| compound | symmetry | theory | result |
|---|---|---|---|
| Zr3SiC2 | P63/mmc | r2SCAN meta-GGA | shear modulus 121 GPa; Young's modulus (Y) 296 GPa; ν 0.22; ρ 5.93 g/cc; bulk modulus B 175 GPa; Ranganathan–Ostoja-Starzewski anisotropy index 0.04 |
| Po3Se | Im-3m | DFT (PBEsol) | E_f 0.06 eV atom⁻¹ |